DFT results

Crystal, Space group, System, Method, Remark, Result, measured
Ti₃CoS₆ (titanium cobalt sulfide), R3, "R3 ordered phase, 55% dissimilar pairs", DFT-r2SCAN, -, D_calc 3.719 g/cc; mean nearest-neighbour (NN) spacing 2.426 angstrom; a-axis length 5.973 angstrom; c-axis length 34.23 angstrom, -
PbSiF6, R-3, -, DFT-r2SCAN, -, D_calc 5.33 g/cc; decomposition energy (negative if stable) 22 meV/atom; cohesive energy of the solid 4.73 eV per atom, -
CsSnS₃ (cesium tin sulfide), P-1, -, r²SCAN+rVV10, -, D_calc 3.83 g/cc; decomposition energy (negative if stable) -13 meV/atom; cohesive energy of the solid 3.57 eV per atom, "density = 3.78 g/cm³ (triclinic, single crystal, calculated from X-ray cell)"
BaCu₂O₄ (barium copper oxide), Fmmm, -, r²SCAN+rVV10, -, D_calc 5.09 g/cc; decomposition energy (negative if stable) 6 meV/atom; cohesive energy of the solid 4.59 eV per atom, -
ZrB8, Cm, -, DFT-r2SCAN, -, D_calc 3.95 g/cc; decomposition energy (negative if stable) 96 meV/atom; cohesive energy of the solid 6.39 eV per atom; N(EF) 0.10 per eV per atom, -
amorphous Si58Al32B10 oxide, -, -, r²SCAN+rVV10, a learned potential made the glass, material density 2.366 g/cc; Young's modulus E 77.354 GPa; mean cationic coordination number ⟨CN⟩ 4.014; average bond length d_avg 1.660 angstrom; formation energy relative to the pure elements -2.966 eV per atom, -
Nb₃Te₂I₄, C2/m, -, r²SCAN+D4, -, D_calc 6.38 g/cc; decomposition energy (negative if stable) 17 meV/atom; N(EF) 0.17 per eV per atom, -
AlSiO₃, P-31m, -, DFT-r2SCAN, -, D_calc 3.19 g/cc; decomposition energy (negative if stable) 82 meV/atom; cohesive energy of the solid 6.29 eV per atom, -
CsSnTe₂ (cesium tin telluride), P4/nmm, -, r²SCAN+rVV10, -, D_calc 5.65 g/cc; decomposition energy (negative if stable) 258 meV/atom; cohesive energy of the solid 2.79 eV per atom; N(EF) 0.59 per eV per atom, -
a-Hf₂₆.₈Ba₁₄.₄O₄₀.₆N₁₈.₂, -, -, r²SCAN+rVV10, a learned potential made the glass, material density 7.74 g/cc, -
Sc₂ZrN₃ (scandium zirconium nitride), Immm, -, DFT-r2SCAN, -, D_calc 5.34 g/cc; decomposition energy (negative if stable) -1 meV/atom; cohesive energy of the solid 6.82 eV per atom; N(EF) 0.19 per eV per atom, -
intermetallic ScRuZn₂, I4/mmm, -, DFT-r2SCAN, -, D_calc 7.68 g/cc; decomposition energy (negative if stable) -22 meV/atom; cohesive energy of the solid 3.74 eV per atom; N(EF) 0.34 per eV per atom, -
a-SbSe (atomic ratio Sb:Se = 22:78), -, -, r²SCAN+rVV10, -, material density 4.804 g/cc; formation energy relative to the pure elements -0.047 eV per atom, -
intermetallic Li₃Cd₂In₃, Immm, -, DFT-r2SCAN, -, D_calc 5.98 g/cc; decomposition energy (negative if stable) 43 meV/atom; cohesive energy of the solid 2.01 eV per atom; N(EF) 0.32 per eV per atom, -
a-Hf₁₆.₂La₁₃.₆Al₇O₆₃.₂, -, -, r²SCAN+rVV10, a learned potential made the glass, material density 7.177 g/cc; Young's modulus E 109.182 GPa; mean cationic coordination number ⟨CN⟩ 6.147; average bond length d_avg 2.233 angstrom; formation energy relative to the pure elements -3.676 eV per atom, -
PbHf₂O₆ (lead hafnium oxide), Pbcn, -, DFT-r2SCAN, -, D_calc 9.56 g/cc; decomposition energy (negative if stable) 28 meV/atom; cohesive energy of the solid 6.45 eV per atom, -